Simulation summary

r2SCAN with HSE06 band edges predicts that a Hfᵢ center in Hf1 O4 Zr1 (P1̄) (in the growth limit that most favours this defect) (remark: further charges may be stable) has a defect formation enthalpy with the Fermi energy at midgap of 0.51 eV.

r2SCAN with HSE06 band edges gives a F_O center in Bi2 O6 Sr1 (P3̄1m) (μ_i fixed by the host's decomposition phases) (remark: further charges may be stable) a defect formation enthalpy with the Fermi energy at midgap of 0.20 eV.

r2SCAN+rVV10 with HSE06 band edges predicts that Se on Hg's site in MgHg3Se4 (P-43m) (in the growth that favours it most) has a defect formation enthalpy with the Fermi energy at midgap of 1.48 eV.

r2SCAN+rVV10 with HSE06 band edges predicts that a Sn_As center in As2 O6 S1 (P2₁2₁2) (in the growth limit that most favours this defect) has a defect formation enthalpy with the Fermi energy at midgap of 0.81 eV.

r2SCAN with HSE06 band edges gives Pr on Cu's site in kesterite Cu2ZnSnSe4 (I-4) (site 2a at 0 0 0, in the growth that favours it most) (remark: further charges may be stable) a defect formation enthalpy with the Fermi energy at midgap of 2.39 eV.

r2SCAN with HSE06 band edges predicts that Si on As's site in MgZn2(AsO4)2 (P21/c) (in the growth that favours it most) has a defect formation enthalpy with the Fermi energy at midgap of 1.26 eV.

r2SCAN+rVV10 with HSE06 band edges gives a Li_Mg center in Bi2 Mg1 Se4 (R3̄m) (in the growth limit that most favours this defect) a defect formation enthalpy with the Fermi energy at midgap of -0.34 eV.

r2SCAN with HSE06 band edges gives a B_C center in C1 Si1 (P6₃mc) (2a (0, 0, 0.17), allowed μ_i giving the lowest defect ΔH_f) a defect formation enthalpy with the Fermi energy at midgap of 1.48 eV.

r2SCAN+rVV10 with HSE06 band edges predicts that Cd on Cs's site in CsHoCdTe3 (Cmcm) (in the growth that favours it most) has a defect formation enthalpy with the Fermi energy at midgap of 1.26 eV.

r2SCAN with HSE06 band edges gives interstitial Sr in Sr2Zr7O16 (R-3) (in the growth that favours it most) a defect formation enthalpy with the Fermi energy at midgap of 3.41 eV.

r2SCAN with HSE06 band edges gives a Hg_Mg center in Hg1 Mg1 O2 (R3̄m) (μ_i fixed by the host's decomposition phases) a defect formation enthalpy with the Fermi energy at midgap of 1.00 eV.

r2SCAN with HSE06 band edges predicts that a V_Pt center in Pt2 Se3 Tl1 (P3̄m1) (3e position (0.5, 0, 0), grown under conditions most conducive to this defect) (remark: further charges may be stable) has a defect formation enthalpy with the Fermi energy at midgap of 0.60 eV.

r2SCAN+rVV10 with HSE06 band edges predicts that Sb on Sn's site in MgCdSn2As4 (I-4) (site 2d at 0 0.5 0.75, in the growth that favours it most) has a defect formation enthalpy with the Fermi energy at midgap of 0.54 eV.

r2SCAN with HSE06 band edges predicts that a Na_Ag center in Ag2 O3 S1 (P2₁/c) (4e position (0.07, 0.02, 0.2), grown under conditions most conducive to this defect) has a defect formation enthalpy with the Fermi energy at midgap of 0.74 eV.

r2SCAN with HSE06 band edges gives a V_As center in As3 Be2 Ge2 P1 (C2) (2a (0, 0.77, 0), allowed μ_i giving the lowest defect ΔH_f) a defect formation enthalpy with the Fermi energy at midgap of 2.08 eV.

r2SCAN with HSE06 band edges predicts that Sr on Ag's site in Ag5(PO4)Se (P4/nmm) (site 2c at 0.25 0.25 0.03, in the growth that favours it most) (remark: further charges may be stable) has a defect formation enthalpy with the Fermi energy at midgap of 1.72 eV.